Simulation summary

formula & system & theory & remark & result \\
\hline
a-NbO (atomic ratio Nb:O = 28.6:71.4) & point defect F_{O}, site-averaged, EF at the VBM, chemical potentials referenced to molecular F2 and O2 & DFT-HSE06 & this method failed its lab check; a learned potential made the glass & formation energy (charge +1) -3.99 eV; formation energy (charge 0) -0.06 eV \\
a-AlSiO (atomic ratio Al:Si:O = 25:12.5:62.5) & point defect Li_{i}, averaged over sites, EF = E_VBM, μ_Li from bcc Li & DFT-r2SCAN & the same calculation in HSE06 failed its lab check; a learned potential made the glass & formation energy (charge +1) -4.47 eV; formation energy (charge 0) 0.04 eV \\
a-TaO (atomic ratio Ta:O = 28.6:71.4) & point defect Os_{Ta}, site-averaged, EF at VBM, referenced to hcp Os and bcc Ta & DFT-r2SCAN & the same calculation in HSE06 failed its lab check; a learned potential made the glass & formation energy (charge +1) 6.37 eV; formation energy (charge 0) 8.00 eV; formation energy (charge -1) 10.43 eV; formation energy (charge -2) 13.37 eV; formation energy (charge -3) 16.77 eV \\
a-HfO (atomic ratio Hf:O = 33.3:66.7) & point defect Si_{Hf}, avg. over sites, EF = 0 at the VBM, references Si (elemental) and Hf (hcp, A3) & DFT-r2SCAN & the same calculation in HSE06 failed its lab check; a learned potential made the glass & formation energy (charge +1) 3.15 eV; formation energy (charge 0) 3.45 eV; formation energy (charge -1) 7.60 eV; formation energy (charge -2) 11.25 eV \\